DFT results

DFT (PBE) gives Pb₂ZrHfO₆ (Pmm2) a unit cell volume of 147.4 Å³, a number of formula units Z of 1 and a volume per atom of 14.74 Å³.